* Pd₃Ge (I4/mcm, No. 140): DFT-r2SCAN heat of formation -0.42 eV per atom